Within r2SCAN+rVV10, LiCa3AlAs2Se2 (P21/c, No. 14) is found to have a ΔE_f of -1.63 eV atom⁻¹.